{"formula": "PbFCl-type barium bromide fluoride", "xc": "r2SCAN+rVV10 and r2SCAN", "electron Frohlich coupling": 3.24, "electron polaron binding [meV]": 95, "electron polaron mass [m_e]": 1.1, "hole Frohlich coupling": 6.29, "mean longitudinal polar phonon [meV]": 28}